First-principles data

Mg2Al2Se5 (P-3m1) | TASK | calculated difference between the minimum direct gap and the fundamental gap with the TASK functional 0.00 eV
tetragonal Zn<sub>4</sub>BeS<sub>5</sub> (No. 82) | TASK | calculated difference between the minimum direct gap and the fundamental gap with the TASK functional 0.00 eV
delafossite AgScO<sub>2</sub> (No. 166) | TASK | calculated difference between the minimum direct gap and the fundamental gap with the TASK functional 0.94 eV
LuPaO4 (P4/mmm) | TASK | calculated difference between the minimum direct gap and the fundamental gap with the TASK functional 0.24 eV
orthorhombic SnO (No. 31) | TASK | calculated difference between the minimum direct gap and the fundamental gap with the TASK functional 0.77 eV